Computed values

MACE-MPA-0 (machine-learned potential) predicts that RbSeO<sub>4</sub> (P-1) (cell parameters taken from KSeO<sub>4</sub>) has a lowest ω<sub>opt</sub>(Γ) (< 0 if imaginary) of 32.71 1/cm.
r2SCAN+SOC gives the (10-10) facet of SrLa<sub>2</sub> (P-3m1) (9.8 Å thin film) (remark: doubtful: it includes the strain energy of another functional's geometry) a surface energy of 0.65 J/m^2.
DFT-r2SCAN predicts that CaLuCuSe<sub>3</sub> (Cmcm) has an electron effective mass along [100] of 0.33 m₀, an electron effective mass along [001] of 1.1 m₀ and a b-axis electron effective mass of 1.3 m₀.
r2SCAN with HSE06 band edges gives the point defect V<sub>S</sub> in CaIn<sub>2</sub>S<sub>4</sub> (Cccm) (8k site at (0.25, 0.25, 0.18), growth conditions most favorable to the defect) (remark: further charges may be stable) a formation energy (E<sub>F</sub> = E<sub>g</sub>/2) of 1.44 eV.